Simulation summary

We ran r²SCAN on Cu3CoPtNi in P4mm (remark: another spin order may be lower) and found that its total spin moment per formula unit is 2.20 μB.
We ran r²SCAN on cubic cerium(III) nitride in Fm-3m, no. 225 and found that its magnetic moment per formula unit is 0.7 μB.
We ran r2SCAN+rVV10 on rhombohedral K3CeU3Te8 in R-3m, no. 166 and found that its total magnetic moment is 9.0 μB per formula unit.
We ran r²SCAN on orthorhombic V2SSe3 in Pmn21, no. 31 (remark: another spin order may be lower) and found that its total magnetic moment is 2.18 μB per formula unit.
When Ti8VSn2 in Immm is calculated with r²SCAN, the magnetic moment is 0.00 μB per formula unit.
We ran r²SCAN on monoclinic CuMg5O6 in C2/m, no. 12 and found that its total spin moment is 0.00 μB/formula unit.
We ran r²SCAN on monoclinic CsHfAsS in P21/m, no. 11 and found that its net magnetic moment is 0.00 μB per formula unit.
When monoclinic Ru2SeS3 in P21, no. 4 is calculated with r2SCAN+rVV10, the total magnetic moment is 0.00 μB per formula unit.
We ran r²SCAN on hexagonal SrCo3Rh3As4 in P-6m2, no. 187 and found that its net magnetic moment is 0.00 μB per formula unit.
When Heusler GdPd2In is calculated with HISS (remark: other calculations of this phase find no net moment), the total magnetic moment per formula unit is 7.33 μB.
When monoclinic CrSO4 in C2/c, no. 15 is calculated with GGA-PBEsol (remark: other calculations of this phase find no net moment), the total spin moment is 4.00 μB/formula unit.
When monoclinic CrTi2F9 in Cm, no. 8 is calculated with r2SCAN+U, the magnetic moment is 1.00 μB per formula unit.
When hexagonal Sr3Mn2WO9 in P63mc, no. 186 is calculated with r²SCAN (remark: another spin order may be lower), the magnetic moment per formula unit is 8.00 μB.
When LaAgMo2O8 in I-4 is calculated with r²SCAN, the magnetic moment per formula unit is 0.00 μB.
We ran r²SCAN on orthorhombic Sr3Cu2In3 in Cmcm, no. 63 and found that its total magnetic moment is 0.00 μB per formula unit.
We ran r²SCAN on tetragonal KGaTe2 in I4/mcm, no. 140 and found that its magnetic moment per formula unit is 0.00 μB.
When rhombohedral iron(III) sulphate is calculated with r2SCAN+U, the total magnetic moment is 0.00 μB per formula unit.
We ran GGA-PBE on trigonal Sn2(BO3)Br in P-3c1, no. 165 and found that its total magnetic moment per formula unit is 0.00 Bohr magnetons.
We ran HSE on monoclinic Ba2GeTe4 in P21/m, no. 11 and found that its total magnetic moment is 0.00 μB/formula unit.
When orthorhombic RbZnVF6 in Imma, no. 74 is calculated with r²SCAN (remark: other calculations of this phase find no net moment), the total magnetic moment is 2.00 μB per formula unit.
When RbSr2F6 in Fmmm is calculated with r²SCAN, the net moment per formula unit is 1.00 μB.
When cubic rubidium hexaiodoplatinate(IV) in Fm-3m, no. 225 is calculated with r²SCAN, the net magnetic moment is 0.00 μB per formula unit.
We ran PBE+U on rhombohedral Ba3IrMn2O9 in R-3m, no. 166 (remark: other calculations of this phase find no net moment) and found that its total magnetic moment is 8.0 μB per formula unit.
When monoclinic CsCoRhCl6 in C2, no. 5 is calculated with r2SCAN+U+rVV10, the total magnetic moment is 3.00 μB/formula unit.